r2SCAN predicts that MoMgSe4 (C2/c) has a DOS near E_F (about ±0.4 eV) of 0.333 states/eV per atom.

r²SCAN+U predicts that Rb3FeO3 (C2/m) has an atomic volume of 20.2 A^3/atom.